Simulation summary

1. PtCo4Al5 in P4/m: PBEsol+DMFT linear specific heat coefficient γ 34.92 mJ/(mol K²)
2. V2MoTe6 in C2/m, 2D sheet, 1 layer: PBEsol+DMFT linear specific heat coefficient γ 7.137 mJ/(mol K²)
3. MoCo3 in Pmmn: PBEsol+DMFT linear specific heat coefficient γ 24.124 mJ/(mol K²)
4. Co2GaGe2 in P-3m1: PBEsol+DMFT linear specific heat coefficient γ 4.560 mJ/(mol K²)
5. CoPt2Cu3 in Cmcm: PBEsol+DMFT linear specific heat coefficient γ 37.992 mJ/(mol K²)
6. NbAlN in P4/nmm: PBEsol+DMFT linear specific heat coefficient γ 2.610 mJ/(mol K²)
7. TaV3C4 in Pm-3m: PBEsol+DMFT linear specific heat coefficient γ 12.128 mJ/(mol K²)
8. BeCuS2 in P-4m2: PBEsol+DMFT linear specific heat coefficient γ 4.996 mJ/(mol K²)
9. La5TiSe4 in I4/m: PBEsol+DMFT linear specific heat coefficient γ 89.37 mJ/(mol K²)
10. HfIrCoAl(110) surface in F-43m, 6.5 Å film: PBEsol+DMFT linear specific heat coefficient γ 8.364 mJ/(mol K²)
11. CoPt2(001) surface in Cmcm, 3.8 Å film: PBEsol+DMFT linear specific heat coefficient γ 78.21 mJ/(mol K²)
12. Pd2Ni in I4/mmm, +2% uniaxial strain along [001]: PBEsol+DMFT linear specific heat coefficient γ 33.33 mJ/(mol K²)
13. V2AuS4(110) surface in Imm2, 9.2 Å film: PBEsol+DMFT linear specific heat coefficient γ 16.198 mJ/(mol K²)
14. TiCo2Sn in Fm-3m, on the lattice of HfCo2Sn: PBEsol+DMFT linear specific heat coefficient γ 34.576 mJ/(mol K²)
15. Y3Co2Ga in P4/mmm, -1.5% biaxial strain in the (001) plane: PBEsol+DMFT linear specific heat coefficient γ 26.160 mJ/(mol K²)
16. IrCoAl2 in P4/mmm: PBEsol+DMFT linear specific heat coefficient γ 4.884 mJ/(mol K²)
17. SrRhBi(010) surface in P2_1/m, 4.5 Å film: PBEsol+DMFT linear specific heat coefficient γ 7.767 mJ/(mol K²)
18. HfFe4Zr in F-43m, +2% uniaxial strain along [001]: PBEsol+DMFT linear specific heat coefficient γ 53.838 mJ/(mol K²)
19. Ni3S in C2/m, at 5 GPa: PBEsol+DMFT linear specific heat coefficient γ 14.324 mJ/(mol K²)
20. Sc3CoPt2 in P4/mmm: PBEsol+DMFT linear specific heat coefficient γ 14.868 mJ/(mol K²)
21. Co8Si in I4/mmm: PBEsol+DMFT linear specific heat coefficient γ 132.21 mJ/(mol K²)
22. HfZr2Ti3Nb3Ga3 in Cmm2: PBEsol+DMFT linear specific heat coefficient γ 36.22 mJ/(mol K²)
23. Sc4TiCd5 in P4/mmm, -1% biaxial strain in the (110) plane: PBEsol+DMFT linear specific heat coefficient γ 29.56 mJ/(mol K²)
24. Ta2NbC3 in Amm2: PBEsol+DMFT linear specific heat coefficient γ 11.334 mJ/(mol K²)
25. Sr2CuO3 in Immm, +2% biaxial strain in the (010) plane, other dimensions held: PBEsol+DMFT linear specific heat coefficient γ 2.922 mJ/(mol K²)
26. Hf4Fe4Co2Rh2AlIn3 in Fmm2: PBEsol+DMFT linear specific heat coefficient γ 11.41 mJ/(mol K²)
27. TaTi3Ru2Rh2Co4Al4 in Fmm2: PBEsol+DMFT linear specific heat coefficient γ 38.93 mJ/(mol K²)
28. Mg2Ni3As in P63/mmc, (10-10) surface, 4.3 Å film: PBEsol+DMFT linear specific heat coefficient γ 16.152 mJ/(mol K²)
29. BaRh2Sn in Pmmn: PBEsol+DMFT linear specific heat coefficient γ 7.024 mJ/(mol K²)
30. TiGe in P-6m2, on the lattice of SnGe: PBEsol+DMFT linear specific heat coefficient γ 11.060 mJ/(mol K²)
31. Zr2PdGa in P4/mmm: PBEsol+DMFT linear specific heat coefficient γ 6.384 mJ/(mol K²)
32. V3NP in I4/mcm, on the lattice of Cr3NP: PBEsol+DMFT linear specific heat coefficient γ 13.405 mJ/(mol K²)